{"formula": "Y₈NiSe₄S₃", "sg": "R-3m", "xc": "r2SCAN meta-GGA", "ρλ along the worst axis [×10⁻¹⁶ Ω m²]": 39.1}
{"formula": "Ti3ZnN", "sg": "Cmcm", "xc": "r2SCAN meta-GGA", "mean Ti on-site force constant [N/m]": 196, "mean Zn on-site force constant [N/m]": 119, "mean N on-site force constant [N/m]": 242}
{"formula": "SrPtZn₂Al", "sg": "Imm2", "xc": "r2SCAN meta-GGA", "R(450 nm) [%]": 66, "R(550 nm) [%]": 73, "R(633 nm) [%]": 74, "R(650 nm) [%]": 74}
{"formula": "TaZn₃", "sg": "P-6m2", "xc": "HISS", "calculated E_gap [eV]": 0.00}
{"formula": "CuIn₂AsTe₂", "sg": "I-4m2", "xc": "r2SCAN+rVV10", "κ_ph,a (300 K, r2SCAN BTE) [W m-1 K-1]": 9.74, "lattice thermal cond. κ_latt ∥ b (T = 300 K, r2SCAN, Boltzmann eq.) [W m-1 K-1]": 9.74, "κ_ph ∥ c (300 K, BTE, r2SCAN) [W m-1 K-1]": 6.48, "phonon mean-free-path at a normalised accumulated thermal conductivity of 0.5 at 300 K (Peierls–Boltzmann equation, r²SCAN) [nm]": 130.8, "average LTC at 300 K excluding isotope scattering, from r2SCAN Boltzmann transport calculations [W m-1 K-1]": 8.73, "four-phonon scattering rate of heat-carrying phonons normalized to their total rate at 300 K (Boltzmann equation, r2SCAN functional) [%]": 18.3}
{"formula": "MgMnB₄", "sg": "P6/mmm", "xc": "r2SCAN meta-GGA", "magnetic moment per atom [Bohr magnetons per atom]": 0.00}
{"formula": "Hf₄VZn₃", "sg": "P4/mmm", "xc": "r2SCAN meta-GGA", "PDOS(E_F) of hafnium 5d orbitals per eV per atom of Hf": 0.41, "PDOS(E_F) of vanadium 3d orbitals per eV per atom of V": 0.45, "PDOS(E_F) of zinc 3d orbitals per eV per atom of Zn": 0.007}
{"formula": "RhPSe", "sg": "P2₁3", "case": "at 300 K", "xc": "r2SCAN meta-GGA", "frequency below which phonons contribute 50% of κ_L [1/cm]": 92, "frequency below which phonons contribute 90% of κ_L [1/cm]": 158}
{"formula": "Ca₄Ta₂O₉", "sg": "P2₁/c", "case": "vanadium-on-tantalum substitution, site 4e at 0.17 0.51 0.34, in the growth that favours it most", "xc": "r2SCAN with HSE06 band edges", "remark": "further charges may be stable", "formation energy at the VBM for charge state 0 [eV]": 0.84, "formation energy at the VBM for charge state -1 [eV]": 4.18, "formation energy at the VBM for charge state -2 [eV]": 8.42, "formation energy at the VBM for charge state -3 [eV]": 13.65}
{"formula": "RbMnBr2Cl", "sg": "R-3m", "xc": "r2SCAN+U+rVV10 shifted to the HSE06 gap", "n(E ⊥ c) at 589 nm": 1.84, "real part of the refractive index for E ∥ c at 589 nm": 1.85}
{"formula": "Re₂Sb₄O₁₃", "sg": "P-1", "xc": "r2SCAN+rVV10 shifted to the HSE06 gap", "direct absorption onset at α = 1 μm⁻¹ [eV]": 3.77, "calculated absorption edge offset above E_g [eV]": 0.09, "direct absorption onset at α = 10 μm⁻¹ [eV]": 4.14, "linear absorption coefficient (direct transitions, 589 nm) [per μm]": 0.00, "limiting efficiency of a 0.5-micrometre-thick solar cell based on the direct absorption spectrum [%]": 0.3}
{"formula": "NaTaF₆ (sodium hexafluorotantalate)", "sg": "Fm-3m", "xc": "r2SCAN meta-GGA", "direction-averaged optical dielectric constant": 1.802, "static refractive index n(0) averaged over directions": 1.342, "birefringence (n_e − n_o)": 0.000}